Simulation summary

According to DFT (r2SCAN), Mg4Pd4Pt5 [No. 87] has an E_form of -0.60 eV atom⁻¹.
According to DFT (r2SCAN), Sc6PdC4 [No. 63] has a principal EFG component Vzz at the Pd site of 5.65 ×10²¹ V/m², a ηQ(Pd) of 0.21, a magnitude of e²qQ/h at the Pd site of 90.2 MHz and a highest ν_NQR(Pd) of 26.8 MHz.
According to DFT (r2SCAN), BaNd2PdO5 [No. 127] (at 600 K) has a cutoff frequency for 50% of the phonon heat transport of 59 cm-1 and a cutoff frequency for 90% of the phonon heat transport of 351 cm-1.
According to r2SCAN with HSE06's shift, 83.7SiO2–8.7Al2O3–7.6TiO2 glass (mol%) (remark: a learned potential made the glass) has a n(633 nm) of 1.503.
According to r2SCAN with HSE06 band edges, calcium on the scandium site in Ca2ScSbO6 [No. 14] (in the growth that favours it most) has an E_form (EF at midgap) of -0.22 eV.
According to DFT (r2SCAN), MgAuAl4Ge2 [No. 166] has an Au 5d partial density of states at the Fermi level per eV per Au atom of 0.028, an Al 3p partial density of states at the Fermi level per eV per Al atom of 0.11, a Ge 4s partial density of states at the Fermi level per eV per Ge atom of 0.008 and a Ge 4p partial density of states at the Fermi level per eV per Ge atom of 0.20.
According to DFT (r2SCAN), YScFe2Ge2C [No. 8] has a modulus of rigidity of 68.3 GPa, a modulus of elasticity in tension of 171 GPa, a Poisson's ratio σ of 0.25, a crystallographic density Dx of 6.08 g/cm^3, a B of 114 GPa and an AU of 0.55.
At the r2SCAN+rVV10 level, C26H34O8 [No. 1] shows an E_form of -0.28 eV atom⁻¹.
At the HSE06+SOC level, p-type carriers in rock salt lanthanum phosphide [No. 225] shows a Seebeck coefficient α for a doping density of 1e+18/cm³ at 600 K of -78 μV K⁻¹, a Seebeck coefficient α for a doping density of 1e+19/cm³ at 600 K of -4 μV K⁻¹, a Seebeck coefficient α for a doping density of 1e+20/cm³ at 600 K of 163 μV K⁻¹ and a Seebeck coefficient α for a doping density of 1e+21/cm³ at 600 K of 94 μV K⁻¹.
At the HSE06+SOC level, a Ga0.4375Al0.5625As/GaAs heterostructure on GaAs(001) shows a CBO (GaAs − Ga0.4375Al0.5625As) of -0.324 eV, a VBO (Ga0.4375Al0.5625As − GaAs) of -0.328 eV, a theoretical energy gap of Ga0.4375Al0.5625As of 1.956 eV and a theoretical energy gap of GaAs of 1.304 eV.
According to HSE06+SOC, p-type carriers in BiGa2BO6 [No. 15] has a Seebeck coefficient α for a doping density of 1e+18/cm³ at 600 K of 713 μV K⁻¹, a Seebeck coefficient α for a doping density of 1e+19/cm³ at 600 K of 515 μV K⁻¹, a Seebeck coefficient α for a doping density of 1e+20/cm³ at 600 K of 318 μV K⁻¹ and a Seebeck coefficient α for a doping density of 1e+21/cm³ at 600 K of 130 μV K⁻¹.
According to DFT (PBEsol), Zr3Cu4Ge4 [Immm] has a mean atomic volume of 15.4 Å³ per atom.
At the r2SCAN+rVV10 with HSE06 band edges level, Fe on Zn's site in Hg2ZnTe3 [Cc] (in the growth that favours it most) shows an E_f(q = +1, EF = E_VBM) of 0.09 eV, an E_f(q = 0, EF = E_VBM) of 0.35 eV and an E_f(q = -1, EF = E_VBM) of 1.38 eV.
According to DFT (r2SCAN), hexagonal-diamond Ge [P63/mmc] has an avg. Bader vol. (Ge) of 22.8 Å^3.
At the hybrid DFT (HSE06) level, Sr4GeTeI2 [No. 10] (+3% uniaxial strain along [100], other dimensions held) shows a theoretical lowest direct bandgap of 0.748 eV, a ΔE vs. the undeformed cell of 4.644 meV per atom and a σ_uniaxial (tensile > 0) of 1.242 GPa.
At the r2SCAN+rVV10 level, I4/mcm CuAl2(110) on Pnna BiTaO4(010) (remark: this method failed a lab check: work of separation) shows a separation work of 0.681 J/m^2.